First-principles data

Task: estimate the DFT (PBEsol) result for orthorhombic Ba3Ge4 (space group Immm).
Answer: density of states within about 0.2 eV of the Fermi energy 0.568 states/eV per atom

Q: What does LAK give for cubic AuLi2Zn (space group F-43m)?
A: The density of states within about 0.2 eV of the Fermi energy is 0.318 states/eV per atom and the mean carrier speed at the Fermi energy is 9.598 10⁵ m/s.

Q: What does WC give for ScNiC2 (space group P4/nmm)?
A: The density of states within about 0.2 eV of the Fermi energy is 0.426 states/eV per atom.

Q: What does SOGGA give for a film with its surfaces parallel to the (110) planes of TaPt (t_film ≈ 9 Å, surface ∥ parent {11-22}_hex, Pd replacing the outermost Pt)?
A: The density of states within about 0.2 eV of the Fermi energy is 0.792 states/eV per atom.

Q: What does PBEsol+SOC give for monoclinic TiAl6 (space group C2/m)?
A: The density of states within about 0.2 eV of the Fermi energy is 0.687 states/eV per atom.

Q: What does r2SCAN meta-GGA give for tetragonal Mg2ZrTi (space group P4mm)?
A: The density of states within about 0.2 eV of the Fermi energy is 0.575 states/eV per atom, the mean carrier speed at the Fermi energy is 3.566 10⁵ m/s, the direction-averaged Drude plasma frequency is 3.708 eV, the free-carrier plasma energy in the ab plane is 4.115 eV, the c-axis unscreened plasma energy is 2.718 eV and the orientation-averaged ρλ product is 18.96 10⁻¹⁶ Ω m².

Task: estimate the LDA+SOC result for the tetragonal Fe3Al4 (100) surface (space group I4/mmm) (4.5 Å slab).
Answer: density of states within about 0.2 eV of the Fermi energy 1.052 states/eV per atom, maximum local spin moment 2.393 μ_B and max. abs. orbital moment on a single atom 0.087 μ_B

Q: What does optB86b-vdW give for orthorhombic Au4CuAl (space group Cmmm)?
A: The density of states within about 0.2 eV of the Fermi energy is 0.310 states/eV per atom.